Calculated properties

SrFe2Ge2 (C2/m) by r²SCAN => mean Bader basin volume V_Bader of Sr 17.8 Å^3, mean Bader basin volume V_Bader of Fe 14.7 Å^3, mean Bader basin volume V_Bader of Ge 23.1 Å^3
Rb2CdZn2Se4 (Ibam) by Meep, on r²SCAN with the gap of HSE06 => extinction ratio of the wire grid at 193 nm 30.4 dB, wire-grid transmittance T at λ = 193 nm 27 %
Zr2AgN (Cmcm) by r²SCAN => unscreened free-carrier plasma energy ħω_p 3.10 eV, smallest principal value of unscreened ħω_p 2.49 eV, energy of the lowest-lying plasmon 14.14 eV, plasmonic quality factor −ε1/ε2 at 633 nm 0.17, absorptance averaged over the solar spectrum in the opaque limit 43 %, light transmittance τv of a 10 nm layer 28 %
WSeS (P-6m2), carriers: holes by PBEsol, with HSE06's band energies => momentum scattering time of holes 190 fs, magnitude of the Seebeck coefficient at a hole concentration of 10¹⁸ cm⁻³ in that model 390 μV K⁻¹
Ti2CoAg (P4/mmm) by r²SCAN + spin-orbit coupling => Co orbital moment for magnetization along the c axis 0.038 μ_B, Ag orbital moment for magnetization along the c axis 0.001 μ_B, m_orb(Co) for M ∥ a 0.035 μ_B
Y3Mg3CuAgAu (P-6) by r²SCAN => average partial charge on yttrium by Bader partitioning 1.58 e, average partial charge on magnesium by Bader partitioning 1.26 e, average partial charge on copper by Bader partitioning -3.13 e, average partial charge on silver by Bader partitioning -2.45 e, average partial charge on gold by Bader partitioning -2.93 e
KNpSnBr6 (P-31c) by r²SCAN+rVV10 shifted to the HSE06 gap => direct optical absorption onset E_onset at 1 μm⁻¹ 4.76 eV, calculated energy difference ΔE (absorption onset minus band gap) 1.03 eV, direct optical absorption onset E_onset at 10 μm⁻¹ 5.01 eV, absorption coefficient at 589 nm from direct transitions 0.00 per μm, photovoltaic efficiency limit of a 0.5 μm film from direct optical transitions 0.0 %
Rb2FeP2O6 (C2/m) by r²SCAN+U shifted to the HSE06 gap => direct optical absorption onset E_onset at 1 μm⁻¹ 4.82 eV, calculated energy difference ΔE (absorption onset minus band gap) 0.66 eV, direct optical absorption onset E_onset at 10 μm⁻¹ 5.70 eV, absorption coefficient at 589 nm from direct transitions 0.00 per μm, photovoltaic efficiency limit of a 0.5 μm film from direct optical transitions 0.0 %
BaMg2Si2 (I4/mmm), holes by r²SCAN + spin-orbit coupling (remark: The undoped crystal's own electrons and holes change the coefficient by 10 μV/K or more up to 10²¹ per cm³ at 300 K, up to 10²¹ at 600 K and up to 10²¹ at 900 K, and the second set's often at heavier doping and lower temperature too. Those values, of which some even have their sign reversed, hang on the overlap, and on giving electrons and holes the same relaxation time. r2SCAN can close a real gap. HSE06 gives these bands no gap) => maximum power factor divided by relaxation time at 300 K 1.2 ×10¹⁰ W/(m K² s), maximum power factor divided by relaxation time at 600 K 4.8 ×10¹⁰ W/(m K² s), maximum power factor divided by relaxation time at 900 K 7.5 ×10¹⁰ W/(m K² s)
Bi2Ge2Te5 (R3m) by r²SCAN+rVV10 => conduction-band effective mass 0.29 mₑ
Fm-3m Cs2GeF6(111) on P-3m1 Pd3P2S8(0001) by r²SCAN+rVV10 => separation work 0.0825 J/m², shortest interatomic distance across the interface 3.05 Å, interfacial dipole energy -0.182 eV
TiCrSi2 (Pbam) by r²SCAN => ρλ product along the least favorable axis 33.1 ×10⁻¹⁶ Ω m²
Ir3Co (I4/mmm), (100) surface, 7.5 Å film by HSE (remark: doubtful: it includes the strain energy of another functional's geometry) => surface formation energy 2.95 J/m²
RhIrZnSi (F-43m) by r²SCAN => Fermi-level DOS including spin-orbit effects 0.41 per eV per atom, cohesive energy Ec including the spin-orbit interaction 5.00 eV atom⁻¹
Mg3GeO (Imma) by HSE => V/N 14.9 Å³/atom
NbP2 (P6/mmm) by SCAN => density of states N(E) averaged over approximately EF ± 0.2 eV 0.605 states/eV per atom, mean magnitude of the group velocity on the Fermi surface 6.971 10⁵ m/s